DFT results

| crystal | space group | functional | result |
|---|---|---|---|
| HfSiC2 | P3m1 | PET-OMat-S (machine-learned potential) | unit cell volume (Z = 2) 106.2 Å³ |
| CaInGa3 | Pmn21 | r²SCAN | unit-cell volume 221.5 Å³; number of formula units Z 2 |